Simulation summary

* Cs₂La₄Y₂Ge₅Se₇ in P1: r2SCAN cell volume (20 atoms) 638.6 Å³
* Na₂Li₂OTe in R3̄m: PBEsol cell volume V (hexagonal axes, Z = 3) 364.0 Å³
* ordered Na₀.₇₅Li₀.₂₅Cl in P4̄3m: MS2 volume of the unit cell 212.6 Å³, number of atoms in the cell 8, volume per atom 26.58 Å³
* Li3LaP2 in P-3m1: LDA cell volume 101.3 Å³, number of atoms in the cell 6, volume per atom 16.89 Å³
* BN in F-43m: PBE conventional cell volume (Z = 4) 47.66 Å³
* Cu₃Cl₂Br in Immm: revPBE unit cell volume 230.3 Å³, number of formula units Z 2, volume per atom 19.19 Å³
* U₂CrN₃ in Immm: MACE-MPA-0 (machine-learned potential) unit cell volume (12 atoms) 149.9 Å³
* GeS₂ in P4₂/nmc: LDA cell volume 124.0 Å³, number of atoms in the cell 6
* Ti2BC in P21/m: r2SCAN unit cell volume 84.23 Å³, number of formula units Z 2
* In₂GaPAs₂ in I4̄m2: r²SCAN+D3(BJ) unit cell volume (Z = 2) 302.9 Å³
* alpha-Bi: LDA unit-cell volume (hexagonal axes) 200.9 Å³, number of atoms in the cell 6
* Y₉In₃O₂ in P3̄m1: r2SCAN unit-cell volume 336.4 Å³, number of formula units Z 1, volume per atom 24.03 Å³